Calculated properties

DFT-r2SCAN gives orthorhombic W2TaSi6 (Fmmm) a conventional cell volume (36 atoms) of 495.2 Å³ and a volume per atom of 13.75 Å³.
DFT-PBEsol predicts that cubic Rb2LiRhBr6 (Fm-3m) has a conventional cell volume of 1112 Å³ and a number of formula units Z of 4.
MS2 predicts that rhombohedral AlBNAs (R3m) has a volume of the unit cell (hexagonal axes) of 148.1 Å³, a number of atoms in the cell of 12 and a volume per atom of 12.34 Å³.
PBE+D4 predicts that hexagonal CdSe (cadmium(II) selenide) (P-6m2) has a volume of the unit cell of 47.55 Å³ and a number of formula units Z of 1.
rVV10 predicts that monoclinic W2STeSe2 (Cm) (remark: doubtful: it relaxed to a cell whose proportions differ from the given one's by over 8%) has a cell volume V of 526.3 Å³ and a number of atoms in the cell of 24.
SevenNet-0 (machine-learned potential) predicts that orthorhombic PbSi3O8 (Immm) has a unit-cell volume of 232.0 Å³ and a number of formula units Z of 2.
OFR2 gives rhombohedral Sr2AuAl (R3m) a unit-cell volume (hexagonal axes) of 417.8 Å³ and a number of formula units Z of 3.
DFT-r2SCAN predicts that GeVO4 (I41md) has a unit cell volume (Z = 4) of 229.2 Å³.